Simulation summary

1. Sc₂Mg₂Cu intermetallic in I4/mmm, no. 139: r2SCAN meta-GGA energy above hull 0.0 meV/atom, cohesive energy 3.21 eV/atom, states at Fermi level 0.51 per eV per atom, unenhanced Sommerfeld coefficient 6.05 mJ/(mol K²), density 3.24 g/cm³
2. ScTaFeCo intermetallic in F4̄3m, no. 216: r2SCAN meta-GGA energy above hull 110 meV/atom, cohesive energy 5.46 eV/atom, states at Fermi level 0.42 per eV per atom, unenhanced Sommerfeld coefficient 4.00 mJ/(mol K²), density 9.66 g/cm³, formation energy with spin-orbit coupling -0.120 eV/atom
3. TiSi₂N₄ in P3̄m1, no. 164: PET-MAD, harmonic, on a structure that the potential relaxed and DFT didn't ratio of the lowest phonon gap's upper edge to its lower (1 if there is no gap) by a learned potential 1.05, zero-point energy by a learned potential 101.3 meV per atom, vibrational entropy at 298 K by a learned potential 70.0 J/(mol K)
4. CuCrF6 in R-3: r2SCAN+U isochoric heat capacity (50 K) 18.4 J/(mol K), isochoric heat capacity (100 K) 64.8 J/(mol K), isochoric heat capacity (200 K) 131.2 J/(mol K), isochoric heat capacity (298 K) 161.6 J/(mol K), isochoric heat capacity (600 K) 188.8 J/(mol K), isochoric heat capacity (1000 K) 195.2 J/(mol K)
5. MgSe (magnesium selenide) in R3m, no. 160: PET-OMAD-S (machine-learned potential) lowest optical phonon at the zone centre (negative if imaginary) 36.71 cm⁻¹, mean linear thermal expansion coefficient at 300 K 3.286 10⁻⁶/K, mean Grüneisen parameter at 300 K 0.306, heat capacity at constant pressure at 300 K 46.24 J/(mol K), entropy at 298.15 K 68.34 J/(mol K); vs lab value: MgSe (phase not stated): standard entropy 62.8 J/(mol K) (298 K); MgSe (rock salt, Fm-3m): heat capacity 47.98 J/(mol K) (298 K)
6. Li₄Zn₃In intermetallic in P4̄m2, no. 115: r2SCAN, harmonic vibrational entropy at 298 K by r2SCAN 241.6 J/(mol K), highest phonon at Γ without the LO shift by r2SCAN 409 cm⁻¹, most imaginary phonon (negative, or 0 if there is none) by r2SCAN 0 cm⁻¹, lowest optical phonon at Γ (negative if imaginary) by r2SCAN 70 cm⁻¹, mean phonon frequency by r2SCAN 212 cm⁻¹, zero-point energy by r2SCAN 39.5 meV per atom
7. MnCo2Al4 in R-3m: r2SCAN meta-GGA energy above hull 21 meV/atom, cohesive energy 4.28 eV/atom, states at Fermi level 0.33 per eV per atom, unenhanced Sommerfeld coefficient 5.39 mJ/(mol K²), density 5.03 g/cm³
8. sodium strontium palladium oxide (NaSr₃PdO₆) in R3̄c, no. 167: r2SCAN meta-GGA vibrational entropy (50 K) 15 J/(mol K), vibrational entropy (100 K) 64 J/(mol K), vibrational entropy (200 K) 169 J/(mol K), vibrational entropy (298 K) 254 J/(mol K), vibrational entropy (600 K) 428 J/(mol K), vibrational entropy (1000 K) 564 J/(mol K)
9. CaAg₃Au₂ intermetallic in C2/m, no. 12: r2SCAN meta-GGA energy above hull 61 meV/atom, cohesive energy 3.24 eV/atom, states at Fermi level 0.28 per eV per atom, unenhanced Sommerfeld coefficient 3.96 mJ/(mol K²), density 10.49 g/cm³, formation energy with spin-orbit coupling -0.320 eV/atom
10. tungsten vanadium carbide (WVC₂) in Amm2, no. 38: PBEsol+DMFT electronic heat capacity coefficient γ 10.068 mJ/(mol K²)
11. Ba₂Au₁₂Ga₇ intermetallic in P3̄, no. 147: r2SCAN meta-GGA energy above hull 55 meV/atom, cohesive energy 3.48 eV/atom, states at Fermi level 0.42 per eV per atom, unenhanced Sommerfeld coefficient 20.6 mJ/(mol K²), density 12.26 g/cm³, formation energy with spin-orbit coupling -0.390 eV/atom
12. YRu4B4 in P42/n: r2SCAN meta-GGA energy above hull 7 meV/atom, cohesive energy 6.53 eV/atom, states at Fermi level 0.78 per eV per atom, unenhanced Sommerfeld coefficient 16.47 mJ/(mol K²), density 8.06 g/cm³